Simulation summary

crystal & symmetry & theory & result \\
\hline
CoIrAl$_2$ & P4/mmm & PET-OMat-S (machine-learned potential) & unit cell volume (Z = 1) 50.74 Å³ \\
CaNi$_2$AlO$_6$ & Ama2 & r2SCAN+rVV10 & unit cell volume (Z = 4) 447.2 Å³; volume per atom 11.18 Å³ \\
MgH2WO5 & P-1 & PBEsol & unit cell volume 213.6 Å³; number of formula units Z 2; volume per atom 11.87 Å³ \\
Hf$_5$SnGe$_2$ & I4/mcm & r2SCAN & unit cell volume (32 atoms) 636.2 Å³ \\